DFT results

Calculations on Pd6 Ti1 Tl1 (space group P4/mmm) with r2SCAN yield an energy above hull of 0.0 meV/atom, a cohesive energy of 4.40 eV/atom, a states at Fermi level of 0.31 per eV per atom, an unenhanced Sommerfeld coefficient of 5.76 mJ/(mol K²), a density of 11.8 g/cm³ and a formation energy with spin-orbit coupling of -0.481 eV/atom.
With r2SCAN, we obtain for Ga6 Zn7 (space group R3̄m) an energy above hull of 115 meV/atom, a cohesive energy of 1.99 eV/atom, a states at Fermi level of 0.31 per eV per atom, an unenhanced Sommerfeld coefficient of 9.4 mJ/(mol K²) and a density of 6.85 g/cm³.
With r2SCAN+rVV10, we obtain for Ag1 Cl6 Pt1 (space group C2/c) an energy above hull of 0.0 meV/atom, a cohesive energy of 2.79 eV/atom, a states at Fermi level of 0.22 per eV per atom, an unenhanced Sommerfeld coefficient of 4.08 mJ/(mol K²), a density of 4.47 g/cm³ and a formation energy with spin-orbit coupling of -0.651 eV/atom.
With r2SCAN, we obtain for In2 Ti1 (space group P4/mmm) an energy above hull of 62 meV/atom, a cohesive energy of 3.35 eV/atom, a states at Fermi level of 0.47 per eV per atom, an unenhanced Sommerfeld coefficient of 3.33 mJ/(mol K²) and a density of 7.03 g/cm³.
Calculations on Dy2 S4 Sr1 (space group Pnma) with r2SCAN yield a vibrational entropy (50 K) of 25.9 J/(mol K), a vibrational entropy (100 K) of 79.8 J/(mol K), a vibrational entropy (200 K) of 170.1 J/(mol K), a vibrational entropy (298 K) of 233.1 J/(mol K), a vibrational entropy (600 K) of 350.7 J/(mol K) and a vibrational entropy (1000 K) of 438.9 J/(mol K).
Calculations on tin disulfide (SnS2) (space group Fd3̄m) with r2SCAN yield a lowest optical phonon at the zone centre (negative if imaginary) of 63.94 cm⁻¹, a mean linear thermal expansion coefficient at 300 K of 9.035 10⁻⁶/K, a mean Grüneisen parameter at 300 K of 0.772, a heat capacity at constant pressure at 300 K of 68.40 J/(mol K) and an entropy at 298.15 K of 86.88 J/(mol K). As measured, SnS2 (P-3m1) has a heat capacity of 70.1 J/(mol K) (298.15 K) and a standard entropy of 87 J/(mol K) (298 K).
With PBEsol+DMFT, we obtain for a La1 Ni1 O4 Sr1(1 0 0) slab (space group I4mm) (thickness t = 9.5 Å) an electronic heat capacity coefficient γ of 45.269 mJ/(mol K²).
With r2SCAN, we obtain for Fe1 Zr5 (space group C2/m) an energy above hull of 94 meV/atom, a cohesive energy of 5.48 eV/atom, a states at Fermi level of 1.02 per eV per atom, an unenhanced Sommerfeld coefficient of 14.34 mJ/(mol K²) and a density of 6.72 g/cm³.